First-principles data

According to HSE06+D3, CrSi (space group P213) has a Cr spin magnetic moment m_s of 2.82 μB.